Pb₂InI₅ (P3m1, #156) by rev-vdW-DF2 → energy of formation -0.56 eV/atom
ScAl₃O₃N₂ (P6₃/mmc, #194) by GW (G₀W₀@r2SCAN) → calculated band gap 5.86 eV
BaPt (P6₃/mmc, #194) by r²SCAN → phonon-limited resistivity at 300 K along the best direction 25.85 μΩ cm, ratio of the highest to the lowest resistivity by direction 1.21, phonon-limited resistivity at 77 K by Ziman's formula in r2SCAN 6.61 μΩ cm, rise of the phonon-limited resistivity with temperature at 300 K in r2SCAN 0.339 % per K, Drude lifetime of the electrons at 300 K in r2SCAN 30.6 fs, plasma energy in r2SCAN 2.34 eV
L12 MnNi₃ (Pm-3m, #221) by GGA-PBE → largest atomic moment 3.18 μB, magnetisation 1.26 T, size of the spin polarisation at Fermi level 4 %, lead of parallel spins over the best other order 51 meV per magnetic atom; vs expt.: ordered moment 3.2 μB (for Mn, ordered alloy), saturation magnetisation 1 T (L1_2)